First-principles data

Q: What does MACE-MPA-0 (machine-learned potential) give for Ti$_3$NiPd$_2$Ge$_3$ (titanium nickel palladium germanide) [#38]?
A: The lowest optical-branch frequency at the BZ center (negative for an imaginary mode) is 87.49 cm⁻¹.

Task: estimate the AM05 result for the Zr-Zn-Al compound Zr$_2$ZnAl [#139].
Answer: lowest optical-branch frequency at the BZ center (negative for an imaginary mode) 153.0 cm⁻¹

Q: What does r²SCAN give for RbCa$_2$O$_6$At [#148]?
A: The lowest optical-branch frequency at the BZ center (negative for an imaginary mode) is 62.41 cm⁻¹, the mean high-frequency relative permittivity is 3.304 and the directionally averaged long-wavelength refractive index is 1.818.

Q: What does r2SCAN+D3(BJ)-ATM give for In3AlP3As [Amm2] (+2.4% biaxial strain in the (010) plane)?
A: The lowest optical-branch frequency at the BZ center (negative for an imaginary mode) is 55.33 cm⁻¹.

Q: What does r²SCAN give for RbCa$_2$Cl$_5$ (rubidium calcium chloride) [#71] (+2.4% shear deformation between [010] and [100])?
A: The lowest optical-branch frequency at the BZ center (negative for an imaginary mode) is 42.59 cm⁻¹.

Q: What does r²SCAN give for ordered Ga$_{0.5}$Al$_{0.5}$P$_{0.75}$As$_{0.25}$ [#156]?
A: The lowest optical-branch frequency at the BZ center (negative for an imaginary mode) is 59.68 cm⁻¹.

Task: estimate the HSE06 result for GdCuMnGe2 [I-4m2].
Answer: lowest optical-branch frequency at the BZ center (negative for an imaginary mode) 87.62 cm⁻¹

Q: What does GGA-PBEsol give for the Ta-Nb-Pt compound Ta$_2$NbPt [#225]?
A: The lowest optical-branch frequency at the BZ center (negative for an imaginary mode) is 121.6 cm⁻¹, the dimensionless electron–phonon coupling λ$_{el}$-ph is 0.805 and the electronic MFP λ$_e$ (T = 300 K) is 2.502 nm.